{"formula": "tetragonal BeGeTeO6", "sg": "#102", "xc": "r2SCAN+rVV10", "electrons' distance to the next band at their edge [eV]": 1.52, "holes' least distance to the next band, among the states near their edge [eV]": 0.52, "hole mass in the lightest direction [mₑ]": 1.17, "hole mass in the heaviest direction [mₑ]": 1.82, "distance from the holes' edge to the other spin's [eV]": 0.00, "holes' distance to the next band at their edge [eV]": 0.86}